{"compound": "monoclinic ErPtFeGe2", "space_group": "P2_1/m, monoclinic", "method": "PBE", "cell volume (Z = 2) [Å³]": 174.5}